| Compound | Space group | Method | Maximum ρλ over the transport axes [×10⁻¹⁶ Ω m²] |
|---|---|---|---|
| Pd8AuGa2 | Immm | r2SCAN meta-GGA | 18.7 |